First-principles data

We ran hybrid DFT (HSE06) on Ir7Al [Fm-3m] (remark: doubtful: it includes the strain energy of another functional's geometry) and found that its formation enthalpy is -0.3 eV per atom. When Ti$_{3}$GeO$_{7}$ [#11] is calculated with r²SCAN+U, the formation enthalpy is -2.9 eV per atom. We ran DFT (r2SCAN) on barium strontium silicide (Ba$_{2}$SrSi$_{6}$) [#148] and found that its formation enthalpy is -0.4 eV per atom. We ran hybrid DFT (HSE06) on Mg17Co3O20 [I4/m] and found that its formation enthalpy is -2.6 eV per atom. Measurements on Ga2Se3 (phase not stated) find a formation enthalpy of -406 kJ/mol (298 K, emf cell). We ran rVV10 on monoclinic Ga$_{2}$Se$_{3}$ and found that its formation enthalpy is -0.6 eV per atom. We ran DFT (r2SCAN) on Mo2BC [Cmcm] and found that its formation enthalpy is -0.3 eV per atom. We ran r²SCAN+rVV10 on BaSr3S4 [Cmmm] and found that its formation enthalpy is -2.5 eV per atom. When BaZnCd$_{6}$ intermetallic [#123] is calculated with PET-MAD-S 1.6 (machine-learned potential), the formation enthalpy is -0.2 eV per atom. We ran r²SCAN+U on MgNiSiO$_{4}$ [#62] and found that its formation enthalpy is -2.6 eV per atom. When Ti$_{5}$Pt$_{4}$Al intermetallic [#123] is calculated with r²SCAN-L (remark: doubtful: it includes the strain energy of another functional's geometry), the formation enthalpy is -0.7 eV per atom. We ran r²SCAN+rVV10 on BaSr$_{2}$CaSnSeS$_{4}$ [#1] and found that its formation enthalpy is -2.0 eV per atom. We ran DFT (LDA) on sodium platinum oxide (Na$_{4}$PtO$_{4}$) [#87] (remark: doubtful: it includes the strain energy of another functional's geometry) and found that its formation enthalpy is -1.4 eV per atom. When CuHg$_{2}$BS$_{4}$ [#82] is calculated with DFT (r2SCAN), the formation enthalpy is -0.3 eV per atom. When K$_{2}$TeCl$_{4}$ [#139] is calculated with DFT (r2SCAN), the formation enthalpy is -1.5 eV per atom. We ran r²SCAN+rVV10 on Cs6ZnSb2Te [R-3m] and found that its formation enthalpy is -0.8 eV per atom. We ran DFT (r2SCAN) on Ti$_{3}$Rh$_{2}$In$_{3}$ intermetallic [#189] and found that its formation enthalpy is -0.6 eV per atom.